With PBEsol+DMFT, we obtain for trigonal PtNi₂Cu₃ (space group P3m1) a Sommerfeld constant of 31.422 mJ/(mol K²).
With DFT (r2SCAN), we obtain for YScGa4 (space group F-43m) an E_hull of 118 meV/atom, a cohesive energy (E_coh) of 3.83 eV/atom, a total density of states (TDOS) at EF of 0.35 per eV per atom, a band-structure Sommerfeld coefficient γ_band of 4.86 mJ/(mol K²) and a calculated density of 6.23 g cm⁻³.
Calculations on monoclinic Y₂Ni₂CGe₂ (space group C2/m) with PBEsol+DMFT yield a Sommerfeld constant of 11.669 mJ/(mol K²).
With DFT (r2SCAN), we obtain for hexagonal NbCrAlC (space group P6₃mc) an E_hull of 135 meV/atom, a cohesive energy (E_coh) of 5.58 eV/atom, a total density of states (TDOS) at EF of 0.34 per eV per atom, a band-structure Sommerfeld coefficient γ_band of 3.20 mJ/(mol K²) and a calculated density of 5.76 g cm⁻³.
Calculations on Zr2Pd9Au (space group P4/mmm) with DFT (r2SCAN) yield an E_hull of 0.0 meV/atom, a cohesive energy (E_coh) of 4.93 eV/atom, a total density of states (TDOS) at EF of 0.29 per eV per atom, a band-structure Sommerfeld coefficient γ_band of 8.2 mJ/(mol K²), a calculated density of 11.64 g cm⁻³ and a ΔHf (incl. SOC) of -0.624 eV/atom.
Calculations on monoclinic Sr₂CaBiO₆ (space group C2/m) with DFT (r2SCAN) yield an E_hull of 93 meV/atom, a cohesive energy (E_coh) of 4.72 eV/atom, a total density of states (TDOS) at EF of 0.56 per eV per atom, a band-structure Sommerfeld coefficient γ_band of 13.3 mJ/(mol K²), a calculated density of 5.65 g cm⁻³ and a ΔHf (incl. SOC) of -2.176 eV/atom.
Calculations on monoclinic Sc₂CoSn₂ (space group C2/m) with DFT (r2SCAN) yield an E_hull of 59 meV/atom, a cohesive energy (E_coh) of 4.36 eV/atom, a total density of states (TDOS) at EF of 0.44 per eV per atom, a band-structure Sommerfeld coefficient γ_band of 5.15 mJ/(mol K²), a calculated density of 6.28 g cm⁻³ and a ΔHf (incl. SOC) of -0.505 eV/atom.
With r²SCAN, quasi-harmonic to first order, at constant pressure, with the electrons' part, if any, we obtain for Fe5Ga3Ge2 (space group Cmcm) a constant-pressure heat capacity Cp at 300 K computed with the r2SCAN functional of 242 J/(mol K).
Calculations on hexagonal niobium monosulfide (NbS) (space group P6̄m2) with PBEsol+DMFT yield a Sommerfeld constant of 3.698 mJ/(mol K²).
Calculations on orthorhombic Nb₂PtAl₃ (space group Cmmm) ((001) plane strained biaxially by -1%) with PBEsol+DMFT yield a Sommerfeld constant of 3.834 mJ/(mol K²).
Calculations on cubic Ti₇SiN₈ (space group Fm3̄m) with DFT (r2SCAN) yield an E_hull of 175 meV/atom, a cohesive energy (E_coh) of 6.40 eV/atom, a total density of states (TDOS) at EF of 0.48 per eV per atom, a band-structure Sommerfeld coefficient γ_band of 18.1 mJ/(mol K²) and a calculated density of 5.32 g cm⁻³.
With DFT (r2SCAN), we obtain for orthorhombic Ti₆GaSb (space group Amm2) an E_hull of 14 meV/atom, a cohesive energy (E_coh) of 4.57 eV/atom, a total density of states (TDOS) at EF of 0.67 per eV per atom, a band-structure Sommerfeld coefficient γ_band of 12.64 mJ/(mol K²), a calculated density of 5.82 g cm⁻³ and a ΔHf (incl. SOC) of -0.380 eV/atom.
Calculations on orthorhombic SrNi₂Si (space group Pmmn) with DFT (r2SCAN) yield an E_hull of 0.0 meV/atom, a cohesive energy (E_coh) of 4.45 eV/atom, a total density of states (TDOS) at EF of 0.33 per eV per atom, a band-structure Sommerfeld coefficient γ_band of 3.16 mJ/(mol K²) and a calculated density of 5.28 g cm⁻³.
Calculations on cubic perovskite lead manganite (PbMnO3) with r²SCAN+U yield an E_hull of 146 meV/atom, a total density of states (TDOS) at EF of 0.33 per eV per atom, a band-structure Sommerfeld coefficient γ_band of 3.95 mJ/(mol K²), a calculated density of 9.01 g cm⁻³ and a ΔHf (incl. SOC) of -1.485 eV/atom.
With PBEsol+DMFT, we obtain for orthorhombic CoNiPd (space group Imm2) a Sommerfeld constant of 96.99 mJ/(mol K²).
With PBEsol+DMFT, we obtain for the (010) facet of orthorhombic Ti₃Nb (space group Amm2) (slab thickness = 7.9 Å) a Sommerfeld constant of 15.980 mJ/(mol K²).
Calculations on tetragonal Sc₂HfIr₃ (space group P4/mmm) with DFT (r2SCAN) yield an E_hull of 17 meV/atom, a cohesive energy (E_coh) of 7.05 eV/atom, a total density of states (TDOS) at EF of 0.31 per eV per atom, a band-structure Sommerfeld coefficient γ_band of 4.38 mJ/(mol K²), a calculated density of 13.82 g cm⁻³ and a ΔHf (incl. SOC) of -1.069 eV/atom.
With r²SCAN+rVV10, we obtain for Si₀.₇₆Zr₀.₂₄O₁.₃₃₃N₀.₄₄₄ glass (remark: a learned potential made the glass) a S_vib at T = 300 K of 1.71 k_B per atom and a ZPE of 97.7 meV/atom.
Calculations on CaSnTeO6 (space group P312) with DFT (r2SCAN) yield a vibrational entropy at 50 K of 9.9 J/(mol K), a vibrational entropy at 100 K of 37.8 J/(mol K), a vibrational entropy at 200 K of 102.6 J/(mol K), a vibrational entropy at 298 K of 161.1 J/(mol K), a vibrational entropy at 600 K of 292.5 J/(mol K) and a vibrational entropy at 1000 K of 401.4 J/(mol K).
With DFT (r2SCAN), we obtain for monoclinic Y₃Mg₄Cu₂ (space group C2/m) an E_hull of 98 meV/atom, a cohesive energy (E_coh) of 3.07 eV/atom, a total density of states (TDOS) at EF of 0.61 per eV per atom, a band-structure Sommerfeld coefficient γ_band of 12.87 mJ/(mol K²) and a calculated density of 3.81 g cm⁻³.
With PBEsol+DMFT, we obtain for tetragonal BaRh₂GaAs (space group I4mm) ((100) plane strained biaxially by +1%) a Sommerfeld constant of 3.455 mJ/(mol K²).
With DFT (r2SCAN), we obtain for AgBiF4 (space group P4/mmm) a heat capacity Cv at 50 K of 45.0 J/(mol K), a heat capacity Cv at 100 K of 89.4 J/(mol K), a heat capacity Cv at 200 K of 127.2 J/(mol K), a heat capacity Cv at 298 K of 138.6 J/(mol K), a heat capacity Cv at 600 K of 146.4 J/(mol K) and a heat capacity Cv at 1000 K of 148.8 J/(mol K).
With PBEsol+DMFT, we obtain for orthorhombic ordered Hf₁.₅Ti₁.₅Al (space group Pmm2) a Sommerfeld constant of 9.172 mJ/(mol K²).
Calculations on CuCrP2Se6 (space group C2) with r²SCAN+rVV10 (remark: At 298 K the displacement of Cu is too large for harmonic theory to hold) yield a vibrational entropy at 50 K of 67 J/(mol K), a vibrational entropy at 100 K of 152 J/(mol K), a vibrational entropy at 200 K of 279 J/(mol K), a vibrational entropy at 298 K of 367 J/(mol K), a vibrational entropy at 600 K of 532 J/(mol K) and a vibrational entropy at 1000 K of 658 J/(mol K).